Calculated properties

compound	space group	functional	result
Ca₈As₃PI₄	R-3m	r2SCAN+rVV10	average volume of calcium atoms by Bader partitioning 14.9 Å3; average volume of arsenic atoms by Bader partitioning 42.6 Å3; average volume of phosphorus atoms by Bader partitioning 40.7 Å3; average volume of iodine atoms by Bader partitioning 48.5 Å3
KLiPbCl₄	P2₁/m	r2SCAN+rVV10	average volume of potassium atoms by Bader partitioning 21.6 Å3; average volume of lithium atoms by Bader partitioning 3.3 Å3; average volume of lead atoms by Bader partitioning 23.6 Å3; average volume of chlorine atoms by Bader partitioning 33.2 Å3
Ba₂LuNpO₆	Fm-3m	r2SCAN+U	average volume of barium atoms by Bader partitioning 24.1 Å3; average volume of lutetium atoms by Bader partitioning 11.4 Å3; average volume of neptunium atoms by Bader partitioning 14.4 Å3; average volume of oxygen atoms by Bader partitioning 14.6 Å3
BaMg₄Au₂	P4₂/mnm	DFT (r2SCAN)	average volume of barium atoms by Bader partitioning 27.7 Å3; average volume of magnesium atoms by Bader partitioning 10.5 Å3; average volume of gold atoms by Bader partitioning 48.8 Å3
Sc₃Hf₄Zr	Pmm2	DFT (r2SCAN)	average volume of scandium atoms by Bader partitioning 14.4 Å3; average volume of hafnium atoms by Bader partitioning 28.2 Å3; average volume of zirconium atoms by Bader partitioning 26.5 Å3
Eu₂TiF₈	C2/m	DFT (r2SCAN)	average volume of europium atoms by Bader partitioning 16.3 Å3; average volume of titanium atoms by Bader partitioning 7.7 Å3; average volume of fluorine atoms by Bader partitioning 15.1 Å3
C14H11CdClN4S	P-1	r2SCAN+rVV10	average volume of cadmium atoms by Bader partitioning 15.7 Å3; average volume of carbon atoms by Bader partitioning 10.3 Å3; average volume of nitrogen atoms by Bader partitioning 14.7 Å3; average volume of hydrogen atoms by Bader partitioning 6.4 Å3; average volume of sulfur atoms by Bader partitioning 29.5 Å3; average volume of chlorine atoms by Bader partitioning 32.3 Å3
Ca₃AtCl₅	Cmmm	r2SCAN+rVV10	average volume of calcium atoms by Bader partitioning 13.7 Å3; average volume of astatine atoms by Bader partitioning 53.6 Å3; average volume of chlorine atoms by Bader partitioning 35.5 Å3